## monoclinic SrBiO2(NO3) in Cm
r2SCAN results
principal EFG component V_zz at the Sr site: -2.75 ×10²¹ V/m²
(V_xx − V_yy)/V_zz at the Sr site: 0.91
absolute value of eQV_zz/h at the strontium nucleus: 20.3 MHz
frequency of the uppermost Sr NQR line: 3.14 MHz
principal EFG component V_zz at the Bi site: -40.8 ×10²¹ V/m²
(V_xx − V_yy)/V_zz at the Bi site: 0.36

## tetragonal Ti4WIn3 in P4/mmm
r2SCAN results
bulk modulus B_0: 112 GPa

## BaLu2Ag3 in P4/mmm
HSE06 results
lowest q = 0 optical phonon frequency ν_opt (minus sign if imaginary): 41.14 1/cm

## triclinic C11H10ClCuN3O2 in P-1
r2SCAN+rVV10 results
11 component of the elastic stiffness tensor in Voigt notation: 22.4 GPa
12 component of the elastic stiffness tensor in Voigt notation: 12.5 GPa
13 component of the elastic stiffness tensor in Voigt notation: 7.7 GPa
22 component of the elastic stiffness tensor in Voigt notation: 40.4 GPa
23 component of the elastic stiffness tensor in Voigt notation: 13.4 GPa
33 component of the elastic stiffness tensor in Voigt notation: 33.4 GPa

## monoclinic Ca3HfZr2N6 in C2/m
r2SCAN+SOC results
remark: The undoped crystal's own electrons and holes change the coefficient by 10 μV/K or more up to 10¹⁸ per cm³ at 900 K, and the second set's often at heavier doping and lower temperature too. Those values hang on the gap, and on giving electrons and holes the same relaxation time. r2SCAN usually makes a gap too narrow. HSE06 gives these bands a gap of 1.38 eV
S (undoped, 600 K): -268 μV/K
S (undoped, 900 K): -219 μV/K

## cubic Hf3N4, nitrogen-site oxygen (O_N)
DD-RSH-CAM results
donor level (0/+) above E_v: 1.87 eV
donor level (0/+) below E_c: 0.00 eV

## cubic CuSc5S8 in F-43m, n-type conduction
HSE06+SOC results
largest ratio of power factor to scattering time at room temperature: 12 ×10¹⁰ W/(m K² s)
largest ratio of power factor to scattering time at 600 K: 33 ×10¹⁰ W/(m K² s)
largest ratio of power factor to scattering time at 900 K: 54 ×10¹⁰ W/(m K² s)

## monoclinic CaFeF5 in P2_1/c, (001)-oriented surface, terminated by a half-occupied layer of F over F, Fe, F, F, F, 2 Ca, F, F, F, Fe, F, 2 F and F, from the bulk band edges
HSE06 results
surface ionization potential (IP): 9.5 eV

## ScNb0.9Ta0.1O4 in P2/c, random substitutional alloy
HSE06 results
E_c(k ≈ (0.44, 0, 0.47)) − E_VBM: 5.25 eV
E_c(k ≈ (0.33, 0, 0.37)) − E_VBM: 5.28 eV
E_c(k ≈ (0, 0.5, 0.33)) − E_VBM: 5.33 eV
E_c(k ≈ (0.49, 0.5, 0.25)) − E_VBM: 5.34 eV
E_c(k ≈ (0.37, 0, 0.05)) − E_VBM: 5.49 eV
E_c(k ≈ (0.49, 0.31, 0.03)) − E_VBM: 5.51 eV

## Sn (100) on CaO (100)
r2SCAN+rVV10 results
minimum atom–atom distance between film and substrate: 2.23 angstrom
interface dipole: 1.61 eV

## monoclinic Nd2HgO4 in C2/m, n-type conduction
HSE06 results
thermopower at 600 K for a doping level of 1e+18 cm⁻³: -617 μV/K
thermopower at 600 K for a doping level of 1e+19 cm⁻³: -419 μV/K
thermopower at 600 K for a doping level of 1e+20 cm⁻³: -226 μV/K
thermopower at 600 K for a doping level of 1e+21 cm⁻³: -59 μV/K

## triclinic Sc2Al3SiGe in P-1, ordering with P-1 symmetry, 0% of pairs unlike
PBEsol results
E_form: -0.6 eV/atom